Simulation summary

* Cr3V5O12 (I213, No. 199): r²SCAN+U (remark: the magnetic order is undecided) total spin moment per formula unit 19.0 μB